Compound & Symmetry & Method & Result \\
\hline
Li6CoBr6Cl2 & R-3m & r2SCAN+U & energy separation to the next valence band of the same spin 0.18 eV \\
tetragonal Cs$_2$NbI$_4$Br$_2$ & I4/mmm & r2SCAN+rVV10 & energy separation to the next valence band of the same spin 0.68 eV \\
hexagonal ordered Ta$_{0.5}$Nb$_{0.5}$Se$_2$ & P-6m2 & r2SCAN+rVV10 & energy separation to the next valence band of the same spin 0.09 eV \\
tetragonal Ra$_2$CuHgO$_4$ & P4/mmm & r2SCAN & energy separation to the next valence band of the same spin 1.00 eV \\
Fr4O5At & I4 & r2SCAN+rVV10 & energy separation to the next valence band of the same spin 0.00 eV \\
Cs2Ac2PaS6 & C2/m & r2SCAN+rVV10 & energy separation to the next valence band of the same spin 2.23 eV; energy offset to the valence-band maximum of the other spin channel 2.27 eV \\
monoclinic SrCuHgF$_6$ & C2 & r2SCAN & energy separation to the next valence band of the same spin 0.01 eV; energy offset to the valence-band maximum of the other spin channel 0.76 eV \\
orthorhombic AgCrTiS$_4$ & I2$_1$2$_1$2$_1$ & r2SCAN & energy separation to the next valence band of the same spin 0.09 eV \\
tetragonal PuOCl$_4$ & I4/m & r2SCAN+rVV10 & energy separation to the next valence band of the same spin 0.28 eV \\
trigonal Cs$_3$Ca$_2$InCl$_9$ & P-3m1 & r2SCAN+rVV10 & energy separation to the next valence band of the same spin 2.97 eV \\
CdMnGa4S8 (cadmium manganese gallium sulfide) & P-4, no. 81 & r2SCAN & energy separation to the next valence band of the same spin 0.11 eV \\
monoclinic C$_5$H$_{11}$NNiO$_7$S & P2$_1$ & r2SCAN+rVV10 & energy separation to the next valence band of the same spin 0.05 eV \\